First-principles data

Crystal; Space group; System; Functional; Remark; Result
ordered K1.25Na0.75MoO4; P1; Na_i, in the growth that favours it most; r²SCAN with HSE06 band edges; further charges may be stable; formation energy with Fermi level in mid gap -0.52 eV
CaTe; Pm-3m; -; r2SCAN; -; net moment 0.00 μB/atom
Al4Ni2CoNb; P4/mmm; -; r2SCAN; -; "density of states within about 0.2 eV of the Fermi level 0.387 states/eV per atom; spin polarisation near the Fermi level -21.68 %; largest spin moment on one atom 1.378 μB"
amorphous SiO (atomic ratio Si:O = 33.3:66.7); -; Au_i, mean over sites; HSE06; "this method missed its lab check; a learned potential made the glass; HSE06 spreads holes too much in silica; often inside a band"; "vertical level above valence band (charge +1 to +2) -0.93 eV; vertical level below conduction band (charge +1 to +2) 8.42 eV"